crystal; space group; method; formation energy [eV atom⁻¹]
C6H10ClN3; C2/c; r²SCAN+rVV10; -0.23
La3AsS2; Immm; r2SCAN; -2.25
Ca2MgAl2Si3O12; P-1; r2SCAN; -3.25
TlSb3S5; P21/c; r²SCAN+rVV10; -0.36
CaMg2FeH8; P-3m1; r2SCAN; -0.41
MnNi3; P63/mmc; r2SCAN; -0.17
ZrCo3Si2; C2/m; r2SCAN; -0.59
C44H32O2P2; C2; r²SCAN+rVV10; -0.01
SrCa3Br8; R-3m; r²SCAN+rVV10; -2.31
MgZrRhIr; F-43m; r2SCAN; -0.85
In4Ga2Sb5As; P3m1; PBEsol+D3; -0.09
Rb2KZnF6; I4/m; r2SCAN; -2.62